DFT results

When Sr6YSc(BO3)6 (R-3) is calculated with HSE06, the computed band gap is 6.55 eV.
We ran HSE06 on Ni2B (I4/mcm) (at p = 6 GPa) and found that its computed band gap is 0.00 eV. Measurements on Ni2B (I4/mcm) at ambient pressure find a band gap of 0 eV (metallic, no gap).
When SnSiO3 (R-3) (on the lattice of ZnSiO3) is calculated with PBEsol (remark: doubtful: a control may not isolate what it is meant to, or may not be quite as described), the computed band gap is 0.75 eV.
We ran HSE06 on RuCu2Al3 (P4/mmm) and found that its computed band gap is 0.00 eV.
We ran HSE12 on La2DyAg (I4/mmm) and found that its computed band gap is 0.00 eV.
When Ti6Ga2N (Fm-3m) is calculated with HSE06, the computed band gap is 0.00 eV.
We ran evGW0@r²SCAN on Y3TaO7 (Cmcm) (+2.25% shear deformation between [001] and [100]) and found that its computed band gap is 5.83 eV.
When Cs6Au5Br (C2/m) is calculated with r²SCAN, the computed band gap is 2.73 eV.